First-principles data

DFT (r2SCAN) run on CaPdAuSn (F-43m) finished: Re(ε) at 633 nm = -18, imaginary part of the dielectric function at 633 nm = 12
hybrid DFT (HSE06) run on Sr2MnO3Br (P4/nmm) finished: calculated band gap = 0.72 eV